r2SCAN+rVV10 gives xenon(100) grown on zinc indium telluride (001), coincidence cell 2 a W_sep of 0.191 J/m^2, a minimum interfacial distance of 3.78 Å and an interface dipole barrier of -0.491 eV.
r2SCANh gives ClHfI3 in #186 (with the lattice vectors of TiClI3) a calculated E_gap of 4.0 eV.
r²SCAN predicts that Au2O5Pt in #2 (remark: the magnetic order is undecided) has a largest atomic magnetic moment of 0.08 μ_B, a spontaneous magnetization of 0.01 T, a magnitude of the spin polarisation of the Fermi-level density of states of 26 % and a lowest energy among non-FM spin configurations, referenced to FM of 3 meV per magnetic atom.
r²SCAN predicts that Ni5V in #65 (remark: metallic, and in good metals electrons carry most of the heat) has a bulk modulus divided by modulus of rigidity of 2.44, a compressional wave velocity of 6.34 km s⁻¹, a vt of 3.26 km s⁻¹, an average speed of sound of 3.65 km s⁻¹, a θD of 493 K and a minimum lattice thermal conductivity of 1.5 W/(m K).